According to r2SCAN+U, CaMn3(CO3)4 (space group R32, no. 155) has a calculated minimum direct energy gap of 4.11 eV.

According to r2SCAN, Co3Ni12Bi (space group P4/mmm, no. 123) has a volume per atom of 11.4 A^3/atom.

At the HSE06 level, Nb3Mo (space group Fm-3m, no. 225) shows a volume per atom of 17.0 A^3/atom.

At the r2SCAN level, Ti5TaC3 (space group C2/m, no. 12) (remark: metallic, and in good metals electrons carry most of the heat) shows a Pugh ratio (K/G) of 1.68, a longitudinal sound velocity v_L of 7.65 km/s, a shear sound velocity of 4.41 km/s, a v_m of 4.89 km/s, a θ_Debye of 615 K and a minimal lattice thermal conductivity (k_min) of 1.6 W/(m·K).